Computed values

crystal & symmetry & measured & method & remark & result \\
\hline
PdHfO4 & P21 & - & r2SCAN & - & D$_{calc}$ 8.74 g cm⁻³; energy relative to the most stable decomposition products 41 meV/atom; E$_{coh}$ per atom 5.72 eV/atom \\
Ca$_{3}$YCoHf$_{6}$Ti$_{5}$O$_{28}$ & P1 & - & r2SCAN+rVV10 & - & D$_{calc}$ 6.65 g cm⁻³; energy relative to the most stable decomposition products 29 meV/atom; E$_{coh}$ per atom 7.17 eV/atom \\
AgGaS$_{2}$ (silver thiogallate) & P3m1 & AgGaS2 (chalcopyrite, I-42d): density = 4.72 g/cm³ (X-ray) & r2SCAN & - & D$_{calc}$ 5.31 g cm⁻³; energy relative to the most stable decomposition products 146 meV/atom; E$_{coh}$ per atom 3.39 eV/atom \\
YSb3S6 & P21/m & - & r2SCAN & - & D$_{calc}$ 4.24 g cm⁻³; energy relative to the most stable decomposition products 4 meV/atom; E$_{coh}$ per atom 3.77 eV/atom \\
LaVS$_{4}$ & P$\bar{1}$ & - & r2SCAN+rVV10 & - & D$_{calc}$ 4.11 g cm⁻³; energy relative to the most stable decomposition products 70 meV/atom; E$_{coh}$ per atom 5.13 eV/atom; DOS at the Fermi level 0.09 per eV per atom \\
TlBaI$_{3}$ & Cmcm & - & r2SCAN & - & D$_{calc}$ 5.03 g cm⁻³; E$_{coh}$ per atom 3.10 eV/atom \\
Pt$_{2}$CrSe$_{2}$ & P2/c & - & r2SCAN+rVV10 & - & D$_{calc}$ 10.00 g cm⁻³; energy relative to the most stable decomposition products 355 meV/atom; E$_{coh}$ per atom 4.42 eV/atom; DOS at the Fermi level 0.43 per eV per atom \\
Y$_{3}$Zr$_{2}$Pt$_{3}$ & P6$_{3}$/mcm & - & r2SCAN & - & D$_{calc}$ 9.63 g cm⁻³; energy relative to the most stable decomposition products 52 meV/atom; E$_{coh}$ per atom 6.11 eV/atom; DOS at the Fermi level 1.04 per eV per atom \\
CoAlSi & F$\bar{4}$3m & - & r2SCAN & - & D$_{calc}$ 4.67 g cm⁻³; energy relative to the most stable decomposition products 106 meV/atom; E$_{coh}$ per atom 4.65 eV/atom; DOS at the Fermi level 0.62 per eV per atom \\
amorphous B$_{11}$C$_{9}$Fe$_{65}$Zr$_{15}$ alloy & - & - & r2SCAN & a learned potential made the glass & material density 7.118 g cm⁻³; formation energy per atom 0.001 eV/atom \\
Pd$_{4}$S$_{5}$ & C2/m & - & r2SCAN+rVV10 & - & D$_{calc}$ 5.81 g cm⁻³; E$_{coh}$ per atom 4.05 eV/atom \\
Fe$_{5}$As & Cmmm & - & r2SCAN & - & D$_{calc}$ 7.97 g cm⁻³ \\
Mg$_{2}$ZrSn & P4/nmm & - & r2SCAN & - & D$_{calc}$ 4.85 g cm⁻³; energy relative to the most stable decomposition products 127 meV/atom; E$_{coh}$ per atom 3.30 eV/atom; DOS at the Fermi level 0.57 per eV per atom \\
Hf6C & R-3 & - & r2SCAN & - & D$_{calc}$ 12.78 g cm⁻³; energy relative to the most stable decomposition products 51 meV/atom; DOS at the Fermi level 0.50 per eV per atom \\
Au2CuGa & Fm-3m & - & r2SCAN & - & D$_{calc}$ 14.23 g cm⁻³; avg. NN distance r$_{NN}$ 2.714 angstrom; a-axis lattice constant 6.267 angstrom; ⟨d$_{NN}$⟩ (Ga site, 8-fold coordination) 2.714 angstrom \\
Ta$_{2}$Se & P4/nmm & - & vdW-DF3-opt2 & - & D$_{calc}$ 13.00 g cm⁻³; energy relative to the most stable decomposition products -10 meV/atom; DOS at the Fermi level 0.64 per eV per atom \\